Calculated properties

With r²SCAN, we obtain for Ca2AgScSe4 (P2/m, monoclinic) a G-modulus of 30.6 GPa, a Young modulus of 78.7 GPa, a lateral contraction ratio ν of 0.28, a crystallographic density D_x of 4.77 g/cm3, a bulk modulus −V(∂P/∂V) of 60.9 GPa and a universal anisotropy index A^U of 0.23.

With r²SCAN, we obtain for SrPd2Al8 (C2/m, monoclinic) a G-modulus of 50.2 GPa, a Young modulus of 127 GPa, a lateral contraction ratio ν of 0.27, a crystallographic density D_x of 4.31 g/cm3, a bulk modulus −V(∂P/∂V) of 91.6 GPa and a universal anisotropy index A^U of 0.62.